Simulation summary

sulvanite-type Cu3TaS4 (P-43m) | r2SCAN (remark: signs depend on the cell's orientation) | ions' part of the Pockels coefficient (r41): -0.12 pm/V
Sr(OH)2·H2O (Pmc21) | r²SCAN and r²SCAN+rVV10 (remark: signs depend on the cell's orientation) | ions' part of the Pockels coefficient (r42): -0.34 pm/V | ions' part of the Pockels coefficient (r51): -0.28 pm/V | ions' part of the Pockels coefficient (r13): -0.09 pm/V | ions' part of the Pockels coefficient (r23): 0.11 pm/V | ions' part of the Pockels coefficient (r33): 0.16 pm/V
Zr3SnO8 (P-43m) | r2SCAN (remark: signs depend on the cell's orientation) | ions' part of the Pockels coefficient (r41): 2.34 pm/V
Ag3(SO4)F (P-43m) | r2SCAN (remark: signs depend on the cell's orientation) | ions' part of the Pockels coefficient (r41): -0.25 pm/V
GaAlO3 (R32) | r2SCAN (remark: signs depend on the cell's orientation) | ions' part of the Pockels coefficient (r11): 0.03 pm/V | ions' part of the Pockels coefficient (r41): 0.07 pm/V
CdGaON (Pca21) | r2SCAN (remark: signs depend on the cell's orientation) | ions' part of the Pockels coefficient (r33): -0.09 pm/V | ions' part of the Pockels coefficient (r13): -1.76 pm/V | ions' part of the Pockels coefficient (r42): -0.44 pm/V | ions' part of the Pockels coefficient (r51): -0.93 pm/V | ions' part of the Pockels coefficient (r23): -0.74 pm/V
HP-Bi2O3 (P31c) | r2SCAN (remark: signs depend on the cell's orientation) | ions' part of the Pockels coefficient (r33): 7.52 pm/V | ions' part of the Pockels coefficient (r51): -2.39 pm/V | ions' part of the Pockels coefficient (r13): -1.56 pm/V | ions' part of the Pockels coefficient (r11): 1.01 pm/V
BaAsSe2 (C2) | r²SCAN and r²SCAN+rVV10 (remark: signs depend on the cell's orientation) | ions' part of the Pockels coefficient (r41): -0.96 pm/V | ions' part of the Pockels coefficient (r22): -1.41 pm/V | ions' part of the Pockels coefficient (r61): -1.91 pm/V | ions' part of the Pockels coefficient (r52): -0.65 pm/V | ions' part of the Pockels coefficient (r43): 1.14 pm/V | ions' part of the Pockels coefficient (r32): -0.87 pm/V
BeCdSi2As4 (I-4) | r2SCAN (remark: signs depend on the cell's orientation) | ions' part of the Pockels coefficient (r63): -0.41 pm/V | ions' part of the Pockels coefficient (r41): -0.42 pm/V | ions' part of the Pockels coefficient (r51): -0.04 pm/V | ions' part of the Pockels coefficient (r13): -0.06 pm/V
AgCuGa2O4 (P-6m2) | r2SCAN (remark: signs depend on the cell's orientation) | ions' part of the Pockels coefficient (r22): 0.08 pm/V
YCuSeS (P3m1) | r2SCAN (remark: signs depend on the cell's orientation) | ions' part of the Pockels coefficient (r33): -0.10 pm/V | ions' part of the Pockels coefficient (r22): -1.21 pm/V | ions' part of the Pockels coefficient (r51): 0.68 pm/V | ions' part of the Pockels coefficient (r13): 1.07 pm/V
AgMgGaSe3 (Cm) | r²SCAN and r²SCAN+rVV10 (remark: signs depend on the cell's orientation) | ions' part of the Pockels coefficient (r11): 0.77 pm/V | ions' part of the Pockels coefficient (r31): -0.50 pm/V | ions' part of the Pockels coefficient (r53): -0.46 pm/V | ions' part of the Pockels coefficient (r33): 0.16 pm/V | ions' part of the Pockels coefficient (r51): -0.01 pm/V | ions' part of the Pockels coefficient (r62): 0.26 pm/V
CuZn3InS5 (P1) | r2SCAN (remark: signs depend on the cell's orientation) | ions' part of the Pockels coefficient (r11): -0.78 pm/V | ions' part of the Pockels coefficient (r21): 0.61 pm/V | ions' part of the Pockels coefficient (r31): 0.56 pm/V | ions' part of the Pockels coefficient (r42): 0.00 pm/V | ions' part of the Pockels coefficient (r53): 0.54 pm/V | ions' part of the Pockels coefficient (r23): -0.05 pm/V
LaGeSbO6 (P312) | r2SCAN (remark: signs depend on the cell's orientation) | ions' part of the Pockels coefficient (r22): 0.19 pm/V | ions' part of the Pockels coefficient (r41): -0.16 pm/V
Bi2OS2 (Cmc21) | r2SCAN (remark: signs depend on the cell's orientation) | ions' part of the Pockels coefficient (r33): -7.11 pm/V | ions' part of the Pockels coefficient (r42): 7.36 pm/V | ions' part of the Pockels coefficient (r23): 5.79 pm/V | ions' part of the Pockels coefficient (r51): 5.43 pm/V | ions' part of the Pockels coefficient (r13): 0.49 pm/V
K3WO(SH)S3 (Pmn21) | r²SCAN and r²SCAN+rVV10 (remark: signs depend on the cell's orientation) | ions' part of the Pockels coefficient (r13): -0.81 pm/V | ions' part of the Pockels coefficient (r51): -0.08 pm/V | ions' part of the Pockels coefficient (r42): 0.74 pm/V | ions' part of the Pockels coefficient (r23): -1.12 pm/V | ions' part of the Pockels coefficient (r33): 0.34 pm/V